DFT results

Within r²SCAN, MgSO4 (F-43m, No. 216) is found to have a stiffness coefficient c11 of 76.6 GPa, a stiffness coefficient c12 of 62.9 GPa and a stiffness coefficient c44 of 21.1 GPa.
Within r²SCAN, FeIr (Cm, No. 8) is found to have a stiffness coefficient c46 of 5.6 GPa.